LAK gives SnHfGe$_2$ (space group R3m, rhombohedral) a unit-cell volume (hexagonal axes, Z = 3) of 364.4 Å³. DFT-r2SCAN gives Li10Pb2O7 (space group C2/m) a volume of the unit cell (38 atoms) of 422.6 Å³ and a volume per atom of 11.12 Å³. DFT-r2SCAN predicts that Ga$_2$GeTe (space group I$\bar{4}$2d, tetragonal) has a volume of the conventional unit cell (16 atoms) of 424.5 Å³. DFT (LDA) predicts that Pb$_2$S$_3$ (space group C2/m, monoclinic) has a unit cell volume (Z = 2) of 248.8 Å³.